Calculated properties

Sn2Ge4SiC (space group Fmm2), +0.8% uniaxial strain along [001] by r2SCAN (remark: without LO-TO splitting) => top optical phonon 549 cm-1
BaAuTeF (space group P4/nmm, tetragonal) by r²SCAN+rVV10 (remark: has imaginary modes; without LO-TO splitting) => top optical phonon 237 cm-1
Ag3VS2Te2 (space group Cmm2, orthorhombic) by r2SCAN (remark: without LO-TO splitting) => top optical phonon 411 cm-1
BaPt4In (space group F-43m, cubic) by HSE06 (remark: without LO-TO splitting) => top optical phonon 198 cm-1